First-principles data

r²SCAN run on sinoite (disilicon dinitride oxide), (110)-oriented surface finished: surface electron affinity χ from a semilocal functional = 1.49 eV, surface IE (semilocal DFT) = 7.11 eV
r²SCAN+rVV10 run on rock-salt strontium sulphide(100) (Fm-3m) finished: surface electron affinity χ from a semilocal functional = 2.09 eV, surface IE (semilocal DFT) = 4.85 eV
r²SCAN+rVV10 run on Ag2InGaTe4 (I-4), (101) surface finished: surface electron affinity χ from a semilocal functional = 4.31 eV, surface IE (semilocal DFT) = 5.12 eV
r²SCAN+rVV10 run on Sm3SbO3(100) (C2/m) (remark: 4f levels left out) finished: surface electron affinity χ from a semilocal functional = 2.08 eV, surface IE (semilocal DFT) = 2.86 eV
r²SCAN+rVV10 run on Th2CdZnAs2N2(104) (P4/nmm) finished: surface electron affinity χ from a semilocal functional = 3.49 eV, surface IE (semilocal DFT) = 4.03 eV